Simulation summary

formula; space group; theory; remark; result
Na3MoCl6; #163; r2SCAN+U+rVV10; -; mean Mo spin moment together with the spin it induces in its surroundings 3 μB
LaMn3Rh4O12; #204; r2SCAN+U; -; mean Mn spin moment together with the spin it induces in its surroundings 4 μB
Ca2RhIrO6; C2/m; r2SCAN meta-GGA; -; "mean Rh spin moment together with the spin it induces in its surroundings 0.65 μB; mean Ir spin moment together with the spin it induces in its surroundings 1.34 μB"
BaAuCrTe3; #11; r2SCAN+rVV10; -; mean Cr spin moment together with the spin it induces in its surroundings 3 μB
MoNi4Pd; #216; r2SCAN meta-GGA; -; mean Ni spin moment together with the spin it induces in its surroundings 0.27 μB
Li5OsO5; C2/m; r2SCAN meta-GGA; -; mean Os spin moment together with the spin it induces in its surroundings 2.57 μB
MnWMoO6; #7; r2SCAN+U; -; "mean Mn spin moment together with the spin it induces in its surroundings 5 μB; mean Mo spin moment together with the spin it induces in its surroundings 2 μB"
MnTeF2; #166; r2SCAN meta-GGA; -; mean Mn spin moment together with the spin it induces in its surroundings 4.65 μB
GaV2O4; #141; r2SCAN meta-GGA; -; mean V spin moment together with the spin it induces in its surroundings 2.32 μB
CsYVBr6; #149; r2SCAN+U+rVV10; -; mean V spin moment together with the spin it induces in its surroundings 3 μB
MnHfO4; #13; r2SCAN+U; -; mean Mn spin moment together with the spin it induces in its surroundings 3 μB
CsCrP2Se4S3; #5; r2SCAN+rVV10; -; mean Cr spin moment together with the spin it induces in its surroundings 3 μB
Ca2MnNbO6; #11; r2SCAN+U; -; mean Mn spin moment together with the spin it induces in its surroundings 4 μB
Ba2RhPt4Sb3; #115; r2SCAN meta-GGA; -; mean Rh spin moment together with the spin it induces in its surroundings 1.3 μB
YScTi2Ge2; #99; r2SCAN meta-GGA; -; "mean Sc spin moment together with the spin it induces in its surroundings 0.75 μB; mean Ti spin moment together with the spin it induces in its surroundings 0.86 μB"
Sr2HfVO6; #12; r2SCAN+U; -; mean V spin moment together with the spin it induces in its surroundings 1 μB
HfCo2Zn; #225; r2SCAN meta-GGA; The state that began with all its spins parallel has lost its moments, and lies 68 meV per spin above this order in r2SCAN, which is far less than parallel spins do in the model. So its spins don't follow the model, and none of these values can be relied on; mean Co spin moment together with the spin it induces in its surroundings 0.75 μB
GeVTe6; #12; r2SCAN+rVV10; -; mean V spin moment together with the spin it induces in its surroundings 1 μB
GaTiV3Se8; R3m; r2SCAN meta-GGA; -; mean V spin moment together with the spin it induces in its surroundings 2 μB
Sr2CuPdO5; #36; r2SCAN meta-GGA; -; mean Cu spin moment together with the spin it induces in its surroundings 0.84 μB
CuB2C8N8; C2/m; r2SCAN+rVV10; -; mean Cu spin moment together with the spin it induces in its surroundings 1 μB
CoIr2Te6; #12; r2SCAN meta-GGA; -; mean Co spin moment together with the spin it induces in its surroundings 0.60 μB